Calculated properties

Formula & Space group & Theory & Result \\
\hline
CsAg2Te2 & I4/mmm & DFT (r2SCAN) & volume of the conventional unit cell 328.9 Å³; number of atoms in the cell 10 \\
orthorhombic Ti$_{3}$La$_{2}$O$_{8}$I$_{2}$ & Pbcn, orthorhombic & r²SCAN+rVV10 & volume of the conventional unit cell 1012 Å³; number of formula units Z 4; volume per atom 16.87 Å³ \\
tetragonal In$_{4}$Au$_{4}$K & I4/m, tetragonal & r²SCAN+rVV10 & volume of the conventional unit cell 461.0 Å³; number of atoms in the cell 18; volume per atom 25.61 Å³ \\
rhombohedral AlGaO$_{3}$ & R32, rhombohedral & SevenNet-0 (machine-learned potential) & volume of the conventional unit cell (hexagonal axes, Z = 6) 282.3 Å³ \\
rhombohedral Zn$_{4}$PdY & R3m, rhombohedral & r²SCAN+SOC & volume of the conventional unit cell (hexagonal axes) 298.2 Å³; number of formula units Z 3 \\
Cu5Au & Cmmm & DFT (r2SCAN) & volume of the conventional unit cell (12 atoms) 150.2 Å³ \\
KLaTe2 & Fd-3m & DFT (PBE) & volume of the conventional unit cell (64 atoms) 2516 Å³ \\
NiMn2N2 & I4/mmm & DFT (r2SCAN) & volume of the conventional unit cell (Z = 2) 97.40 Å³ \\